Simulation summary

Ag2BeSiTe4 (space group I-4), temperature: 300 / Boltzmann equation in PET-OMAD, on a structure that the potential relaxed and DFT didn't / proportion of lattice thermal conductivity due to interband phonon tunnelling at 300 K (Boltzmann transport, machine-learned interatomic potential): 4.72 % / four-phonon scattering rate normalized to the total rate for heat-carrying phonons at 300 K (BTE with MLP force constants): 23.0 % / MLIP-BTE mean free path Λ_50 at 50% thermal conductivity accumulation at 300 K: 41.2 nm / a-axis lattice thermal conductivity at 300 K (BTE, machine-learned potential): 1.85 W m⁻¹ K⁻¹ / κ_ph,b (300 K, MLIP + BTE): 1.85 W m⁻¹ K⁻¹ / c-axis lattice thermal conductivity at 300 K from the Boltzmann transport equation with a machine-learned potential: 1.66 W m⁻¹ K⁻¹
AsCdIn3Se4 (space group P1), temperature: 300 / Boltzmann equation in PET-MAD, on a structure that the potential relaxed and DFT didn't / proportion of lattice thermal conductivity due to interband phonon tunnelling at 300 K (Boltzmann transport, machine-learned interatomic potential): 1.45 % / four-phonon scattering rate normalized to the total rate for heat-carrying phonons at 300 K (BTE with MLP force constants): 10.3 % / MLIP-BTE mean free path Λ_50 at 50% thermal conductivity accumulation at 300 K: 95.7 nm / a-axis lattice thermal conductivity at 300 K (BTE, machine-learned potential): 3.44 W m⁻¹ K⁻¹ / κ_ph,b (300 K, MLIP + BTE): 3.93 W m⁻¹ K⁻¹ / c-axis lattice thermal conductivity at 300 K from the Boltzmann transport equation with a machine-learned potential: 4.32 W m⁻¹ K⁻¹
O5SbTa (space group C2), temperature: 300 / Boltzmann equation in PET-MAD, on a structure that the potential relaxed and DFT didn't / proportion of lattice thermal conductivity due to interband phonon tunnelling at 300 K (Boltzmann transport, machine-learned interatomic potential): 2.00 % / four-phonon scattering rate normalized to the total rate for heat-carrying phonons at 300 K (BTE with MLP force constants): 3.0 % / MLIP-BTE mean free path Λ_50 at 50% thermal conductivity accumulation at 300 K: 68.5 nm / a-axis lattice thermal conductivity at 300 K (BTE, machine-learned potential): 8.77 W m⁻¹ K⁻¹ / κ_ph,b (300 K, MLIP + BTE): 12.12 W m⁻¹ K⁻¹ / c-axis lattice thermal conductivity at 300 K from the Boltzmann transport equation with a machine-learned potential: 15.41 W m⁻¹ K⁻¹